First-principles data

| Compound | Space group | Functional | Result |
|---|---|---|---|
| RuMnLa | No. 74 | r²SCAN | cell volume (12 atoms) 241.2 Å³ |
| MoTaS₂Se₂ | No. 156 | rev-vdW-DF2 | cell volume V 121.4 Å³; number of formula units Z 1; volume per atom 20.23 Å³ |
| Ag2TeSeS2 | Cc | r2SCAN+rVV10 | volume of the unit cell 563.8 Å³; number of atoms in the cell 24 |
| Mg2Ni | Fm-3m | MACE-MPA-0 (machine-learned potential) | cell volume 235.0 Å³; number of atoms in the cell 12 |